Calculated properties

compound	space group	case	method	maximum PM-phase persistent d-shell moment [Bohr magnetons]	largest instantaneous d-shell moment m_inst [Bohr magnetons]
Nb3S4	P63/m	Fe_Nb center, 1 in every 12 substituted	PBEsol+DMFT	2.585	2.808